Simulation summary

At the r²SCAN+rVV10 level, monoclinic ClITl2 in Pm, No. 6 shows a unit-cell volume of 138.1 Å³ and a number of formula units Z of 1.

According to r²SCAN+rVV10, tetragonal Ba2HfO4 in I4/mmm, No. 139 has a unit-cell volume of 231.4 Å³, a number of formula units Z of 2 and a volume per atom of 16.53 Å³.

According to DFT-PBEsol, tetragonal AlGaIn2Ni12 in I4/mmm, No. 139 has a unit-cell volume (32 atoms) of 375.0 Å³ and a volume per atom of 11.72 Å³.

At the rev-vdW-DF2 level, monoclinic BiSbSnTe4 in C2/m, No. 12 shows a unit-cell volume (Z = 4) of 934.4 Å³.

At the DFT (r2SCAN) level, forsterite (Mg2SiO4) in Pnma shows a unit-cell volume of 287.6 Å³, a number of formula units Z of 4 and a volume per atom of 10.27 Å³.

At the DFT-PBE level, orthorhombic NbRh in Pmma, No. 51 shows a unit-cell volume (4 atoms) of 63.80 Å³.

At the MS0 level, monoclinic BrClH2O2PbSr in Cm, No. 8 shows a unit-cell volume of 304.7 Å³ and a number of formula units Z of 2.

According to hybrid DFT (HSE06), trigonal CuF6LiSr in P312, No. 149 has a unit-cell volume (9 atoms) of 119.4 Å³.

According to DFT-PBE, tetragonal As2AuCo2Cu in P-4m2, No. 115 has a unit-cell volume of 87.55 Å³ and a number of formula units Z of 1.

According to MACE-MPA-0+D3(BJ) (machine-learned potential), monoclinic CdMg2Te4Zn in Cm, No. 8 has a unit-cell volume (16 atoms) of 521.3 Å³ and a volume per atom of 32.58 Å³.

According to optB86b-vdW, tetragonal BrCsNa8 in P4mm, No. 99 has a unit-cell volume (10 atoms) of 380.9 Å³.

According to hybrid DFT (HSE06), Zr2PtCo3Ge4 in P-4m2 has a unit-cell volume (10 atoms) of 148.2 Å³.

At the DFT (r2SCAN) level, monoclinic MoS6Sr3 in C2/m, No. 12 shows a unit-cell volume of 513.3 Å³ and a number of formula units Z of 2.

At the PBE+U level, monoclinic Fe3Na3O8Te in C2/m, No. 12 shows a unit-cell volume of 378.0 Å³ and a number of atoms in the cell of 30.

At the rSCAN level, Ni2InSn in Fm-3m shows a unit-cell volume (16 atoms) of 245.2 Å³.

At the DFT (r2SCAN) level, TaCoGe2 in P4/nmm shows a unit-cell volume of 116.3 Å³ and a number of formula units Z of 2.

At the DFT (r2SCAN) level, orthorhombic In3Rh4Sc in Pmmm, No. 47 shows a unit-cell volume of 131.8 Å³ and a number of formula units Z of 1.

According to DFT (r2SCAN), TiMoGe in Pnma has a unit-cell volume of 189.2 Å³ and a number of formula units Z of 4.

At the DFT-PBE level, tetragonal Be2EuRh2 in I4/mmm, No. 139 shows a unit-cell volume of 161.5 Å³ and a number of formula units Z of 2.

At the DFT (r2SCAN) level, tetragonal CuSb2Y in P4/nmm, No. 129 shows a unit-cell volume of 183.0 Å³, a number of formula units Z of 2 and a volume per atom of 22.87 Å³.

According to DFT (r2SCAN), monoclinic Al2As5BGaIn in Cm, No. 8 has a unit-cell volume of 435.7 Å³ and a number of atoms in the cell of 20.

According to PET-OMat-S (machine-learned potential), trigonal Cd2HgMgSe4 in P3m1, No. 156 has a unit-cell volume (8 atoms) of 235.1 Å³.

According to DFT (r2SCAN), ScCoSn in P63mc has a unit-cell volume of 110.0 Å³ and a number of formula units Z of 2.

According to DFT (r2SCAN), hexagonal Co3Pd in P63/mmc, No. 194 has a unit-cell volume (8 atoms) of 95.12 Å³.

At the PET-OMat-S (machine-learned potential) level, Ag4Ga4TeSSe6 in P1 shows a unit-cell volume of 425.9 Å³, a number of formula units Z of 1 and a volume per atom of 26.62 Å³.

At the PET-OMAD-S (machine-learned potential) level, tetragonal KLiS in P4/nmm, No. 129 shows a unit-cell volume (6 atoms) of 125.9 Å³.

At the DFT-PBEsol level, B1 HfN shows a unit-cell volume (8 atoms) of 90.93 Å³.

At the hybrid DFT (HSE06) level, NaLi(BH4)2 in P3m1 shows a unit-cell volume (12 atoms) of 104.2 Å³.

At the BLYP level, cubic AlLi2Pd in F-43m, No. 216 shows a unit-cell volume (Z = 4) of 235.7 Å³.

At the DFT (r2SCAN) level, MgPbSn2Te4 in P2/m shows a unit-cell volume of 253.3 Å³, a number of atoms in the cell of 8 and a volume per atom of 31.66 Å³.

At the DFT (r2SCAN) level, Ti3Ta3Ge4 in Amm2 shows a unit-cell volume (Z = 2) of 322.4 Å³.

According to DFT (LDA), hexagonal S2W in P63/mmc, No. 194 has a unit-cell volume of 102.7 Å³ and a number of atoms in the cell of 6.